Formula, Space group, System, Functional, γ_el [mJ/(mol K²)]
Ge1 Ni7, P-6m2, +3.6% biaxial strain in the (0001) plane, PBEsol+DMFT, 112.72
V2MoAl, P42/mmc, -, PBEsol+DMFT, 16.276
Pd8 S1 Se1, P-4, -, PBEsol+DMFT, 12.62
Y2ScMo9, R-3m, -, PBEsol+DMFT, 31.31
Ag1 Co3 Cu4, Cm, -, PBEsol+DMFT, 138.72
Pd5 Ti3, P4/mmm, -, PBEsol+DMFT, 13.448
Mg1 Ni3, I4/mmm, on the lattice of Pd3Mg, PBEsol+DMFT, 64.48
Co1 Pb1 S2, P4/nmm, on the lattice of BaCoS2, PBEsol+DMFT, 36.684
Mg3 Ru1 Sc4, P4/mmm, -, PBEsol+DMFT, 14.400
Rh3 Ta1, R-3m, -, PBEsol+DMFT, 5.296
NbAsP, P4/nmm, -, PBEsol+DMFT, 3.267
NbCr3C4, Pm-3m, -2% biaxial strain in the (001) plane, PBEsol+DMFT, 31.800
Nb4GaSi, I422, -, PBEsol+DMFT, 9.834
CoAl2, Fm-3m, -, PBEsol+DMFT, 5.580
Co2 Mg1 Si1, Fm-3m, -, PBEsol+DMFT, 4.592
Al8 Fe4 La1, I4/mmm, "-2.25% biaxial strain in the (001) plane, other dimensions held", PBEsol+DMFT, 125.42
Ge2 Ni1 Pd1 Pt2, P3m1, -, PBEsol+DMFT, 5.646
Cu1 Gd2 O4, I4/mmm, -0.8% uniaxial strain along [100], PBEsol+DMFT, 3.437
VSn2Pt2S10, P-3m1, -, PBEsol+DMFT, 49.48
MnIr2Al3, P4/mmm, -3.6% biaxial strain in the (110) plane, PBEsol+DMFT, 30.960
atokite (Pd3Sn), -, -, PBEsol+DMFT, 1.556
Al2 Co4 Nb1 Ti1, P4/mmm, -, PBEsol+DMFT, 48.200
Al1 Cr3, Pm-3n, -, PBEsol+DMFT, 8.440
Nb1 Pt3 Ti2 (001), Imma, 11.8 Å film, PBEsol+DMFT, 17.790